formula & space group & case & functional & phonon frequency below which 50% of the heat is carried for a grain size of 100 nm [cm⁻¹] & phonon frequency below which 90% of the heat is carried for a grain size of 100 nm [cm⁻¹] \\
\hline
SrAg$_2$O$_4$ & I4$_1$/a & at T = 300 K & DFT-r2SCAN & 77 & 155 \\
AgCuCr$_4$Se$_8$ & F-43m & at T = 600 K & DFT-r2SCAN & 44 & 124 \\
MnSc$_2$VO$_6$ & P1 & at T = 600 K & r²SCAN+U & 91 & 227 \\
Cu$_6$TaNbS$_8$ & P-4m2 & at T = 600 K & DFT-r2SCAN & 46 & 75 \\
Ge$_2$TeS$_2$ & Cc & at T = 600 K & r²SCAN+rVV10 & 23 & 108 \\
MnSc$_2$ZrS$_6$ & R3 & at T = 300 K & DFT-r2SCAN & 64 & 171 \\
TaFeRuGa & F-43m & at T = 300 K & DFT-r2SCAN & 118 & 221 \\
NaGeO(AsO4) & C2/c & at 600 K & DFT-r2SCAN & 88 & 330 \\